First-principles data

HSE06 with spin–orbit coupling gives ZnxCd1−xS (x = 0.5625)/ZnS1−xTex (x = 0.1875) (substrate: ZnS0.8125Te0.1875(001)) an E_c(second layer) - E_c(first layer) of 0.505 eV, an E_v(first layer) - E_v(second layer) of -0.697 eV, a computed bandgap of the first layer of 2.654 eV and a computed bandgap of the second layer of 2.461 eV.

HSE06 with spin–orbit coupling predicts that Al0.125Ga0.875As0.5625P0.4375/In0.375Ga0.625As0.125P0.875 (substrate: GaAs(001)) has an E_c(second layer) - E_c(first layer) of -0.132 eV, an E_v(first layer) - E_v(second layer) of 0.179 eV, a computed bandgap of the first layer of 1.780 eV and a computed bandgap of the second layer of 1.828 eV.

HSE06 with spin–orbit coupling gives AlAs1−xSbx (x = 0.5625)/GaAs1−xSbx (x = 0.4375) (substrate: InP(001)) an E_c(second layer) - E_c(first layer) of -0.432 eV, an E_v(first layer) - E_v(second layer) of -0.357 eV, a computed bandgap of the first layer of 1.480 eV and a computed bandgap of the second layer of 0.690 eV.

HSE06 with spin–orbit coupling predicts that Hg0.5Zn0.5S0.5Se0.5/CdxMg1−xS (x = 0.5625) (substrate: Cd0.625Mg0.375S(001)) has an E_c(second layer) - E_c(first layer) of 0.859 eV, an E_v(first layer) - E_v(second layer) of 0.946 eV, a computed bandgap of the first layer of 1.177 eV and a computed bandgap of the second layer of 2.983 eV.

HSE06 with spin–orbit coupling gives InxGa1−xAs (x = 0.5)/In0.25Al0.5625Ga0.1875As (substrate: In0.375Ga0.625As(001)) an E_c(second layer) - E_c(first layer) of 0.621 eV, an E_v(first layer) - E_v(second layer) of 0.311 eV, a computed bandgap of the first layer of 0.708 eV and a computed bandgap of the second layer of 1.64 eV.

HSE06 with spin–orbit coupling gives CdS/Zn0.9375Mg0.0625Se0.5Te0.5 (substrate: InP(001)) an E_c(second layer) - E_c(first layer) of 0.942 eV, an E_v(first layer) - E_v(second layer) of -1.053 eV, a computed bandgap of the first layer of 2.092 eV and a computed bandgap of the second layer of 1.982 eV.

HSE06 with spin–orbit coupling gives Al0.4375Ga0.5625As/Al0.3125Ga0.6875As on GaAs(001) an E_c(second layer) - E_c(first layer) of -0.124 eV, an E_v(first layer) - E_v(second layer) of -0.073 eV, a computed bandgap of the first layer of 1.916 eV and a computed bandgap of the second layer of 1.718 eV.

HSE06 with spin–orbit coupling gives In0.3125Ga0.6875As/In0.4375Al0.5625As0.125P0.875 on In0.125Ga0.875As(001) an E_c(second layer) - E_c(first layer) of 0.458 eV, an E_v(first layer) - E_v(second layer) of 0.744 eV, a computed bandgap of the first layer of 0.848 eV and a computed bandgap of the second layer of 2.05 eV.